Computed values

PBEsol predicts that Mg$_6$HgO$_7$ [R-3m] has a cell volume (hexagonal axes) of 420.4 Å³, a number of formula units Z of 3 and a volume per atom of 10.01 Å³.
HSE06 predicts that HgIn2Se4 [I-4] has a cell volume V of 415.4 Å³ and a number of atoms in the cell of 14.
PET-MAD-S 1.6+D3(BJ) (machine-learned potential) gives InGaSe$_2$ [P3m1] a conventional cell volume of 427.0 Å³, a number of formula units Z of 4 and a volume per atom of 26.68 Å³.
LDA predicts that chalcopyrite AISe [I-42d] has a unit cell volume (Z = 4) of 426.9 Å³.